Calculated properties

r2SCAN+rVV10 run on triclinic Mn2Te2Se (space group P-1) finished: total spin moment = 0.00 μB per formula unit